Simulation summary

In5KS8 in C2/m; r²SCAN+rVV10; total spin moment per formula unit 0.00 μB
Ti2MnAu9 in P4/mmm; LDA (remark: another spin order may be lower); total spin moment per formula unit 7.38 μB